Rh2RuCuSc8 in I4/mmm, tetragonal was studied in PET-MAD-S 1.6 (machine-learned potential), where its conventional cell volume (Z = 2) equals 465.6 Å³.
Within r2SCAN, Pb2SbI in P3m1, trigonal is found to have a conventional cell volume (4 atoms) of 164.8 Å³.
Sn2Ge5Si in Aem2 was studied in LDA, where its conventional cell volume (32 atoms) equals 793.6 Å³.
Within PBE, Cd3Mg2SeTe4 in Cm, monoclinic is found to have a conventional cell volume of 679.5 Å³ and a number of formula units Z of 2.
Within PBEsol, Sn4CuZn3Sc4 in Imm2, orthorhombic is found to have a conventional cell volume (24 atoms) of 455.9 Å³.
Within AM05, BaPtGa3 in I4mm is found to have a conventional cell volume of 212.7 Å³ and a number of formula units Z of 2.
Fe5PtPd2 in Cmmm, orthorhombic was studied in r2SCAN, where its conventional cell volume (Z = 2) equals 215.2 Å³.
WRuN in Imma, orthorhombic was studied in LDA, where its conventional cell volume equals 136.4 Å³, its number of formula units Z equals 4 and its volume per atom equals 11.37 Å³.
Pt3Ti in Pmmn, orthorhombic was studied in MACE-MPA-0 (machine-learned potential), where its conventional cell volume (8 atoms) equals 123.5 Å³.
Sr3H10B2F2 in P-1, triclinic was studied in r2SCANh, where its conventional cell volume (Z = 4) equals 743.9 Å³ and its volume per atom equals 10.94 Å³.
Ba3CdTa2O9 (barium cadmium tantalate) in P-3m1, trigonal was studied in r2SCANh, where its conventional cell volume (15 atoms) equals 216.8 Å³.
Gd6AcSc7O14 in R-3 was studied in r2SCAN, where its conventional cell volume (hexagonal axes, 84 atoms) equals 1503 Å³ and its volume per atom equals 17.89 Å³.